When La2Fe3CoSi4 in P-4m2 is calculated with r2SCAN meta-GGA, the net magnetization is 0.00 μB per atom.

When K3LuF6 in C2/m is calculated with r2SCAN meta-GGA, the V/N is 18.4 Å^3/atom.

We ran r2SCAN meta-GGA on cuspidine-type Nd4Al2O9 and found that its effective electron mass at 18° to the [101] direction is 0.52 mₑ and its conduction-band effective mass normal to that direction is 0.56 mₑ.

When LaRu2Si2N in I4/mmm is calculated with r2SCAN meta-GGA, the ΔHf is -1.03 eV atom⁻¹.

We ran r2SCAN meta-GGA on CaY2Cu6 in P6/mmm and found that its electric field gradient Vzz at Y is -4.74 ×10²¹ V/m², its yttrium electric field gradient (EFG) asymmetry parameter is 0.00, its electric field gradient Vzz at Cu is 5.08 ×10²¹ V/m², its copper electric field gradient (EFG) asymmetry parameter is 0.39, its magnitude of CQ(Cu) is 27.0 MHz and its highest-frequency Cu NQR line is 13.9 MHz.

We ran HSE06 hybrid DFT on scheelite-type PbMoO4 and found that its high-frequency dielectric constant ε∞ is 4.63, its refraction index is 2.15, its double refraction is 0.073, its R (below Eg) is 0.134 and its electronic polarizability is 11.7 Å³ per formula unit. In experiments on PbMoO4 (I41/a), the refractive index is 2.38 (scheelite type, single crystal, at 633 nm) and the size of the birefringence is 0.12 (wulfenite, single crystal, at 589 nm).

We ran r2SCAN+rVV10 on epsilon-InSe in P-6m2 and found that its number of 5s electrons per indium atom in filled states is 1.1, its centroid of the occupied In 5s PDOS (E_VBM = 0) is -5.68 eV, its number of 5p electrons per indium atom in filled states is 1.7, its number of 4p electrons per selenium atom in filled states is 4.5 and its centroid of the occupied Se 4p PDOS (E_VBM = 0) is -2.85 eV.

We ran r2SCAN+U on Li2MoOF5 in Cm and found that its ΔHf is -2.86 eV atom⁻¹.